crystal & space group & case & theory & remark & result \\
\hline
Na$_{2}$ZnSn$_{3}$ & Cm & - & DFT-r2SCAN & - & formation energy per atom -0.18 eV per atom \\
antifluorite Ir$_{2}$P(111) on top of orthorhombic GeSe(100) & - & - & r²SCAN+rVV10 & this method failed a lab check: work of separation & work per unit area to separate the interface into two free surfaces 1.56 J/m^2 \\
TiTa$_{2}$SiC$_{4}$ & P3m1 & - & DFT-r2SCAN & - & lowest Γ-point phonon frequency excluding acoustic modes (imaginary reported as negative) 67.11 cm-1 \\
Ca$_{2}$Al$_{5}$ & C2/m & - & DFT-r2SCAN & - & bulk modulus B 56 GPa \\
MnAl (manganese aluminum) & Pm-3m & biaxially strained by +1% in the (111) plane & SCAN+rVV10 & - & atomic volume 14.0 Å³ per atom \\
ScSe$_{4}$ & P4/mcc & - & DFT-r2SCAN & - & C33 76.18 GPa; C44 17.25 GPa; Poisson's ratio ν$_{H}$ in the Hill approximation 0.227; polycrystalline longitudinal sound velocity 3.982 km/s; transverse acoustic velocity v$_{T}$ in polycrystalline form 2.367 km/s; Debye temperature from elastic constants 269.6 K \\
Nb$_{5}$AlSn$_{2}$ & I4/mcm & 119Sn Mössbauer effect & DFT-r2SCAN & - & δ$_{IS}$ (Sn, rel. to CaSnO$_{3}$ or SnO$_{2}$) 1.56 mm/s; tin quadrupole splitting Δ -0.89 mm/s; electric field gradient V$_{zz}$ at Sn 10.7 ×10²¹ V/m²; EFG asymmetry parameter η at the Sn site 0.01 \\
RbKAuBi & Pbcm & - & r²SCAN+rVV10 & - & crystal density 6.06 g/cm³; ΔE vs. competing phases 0 meV atom⁻¹; E$_{coh}$ 2.50 eV per atom \\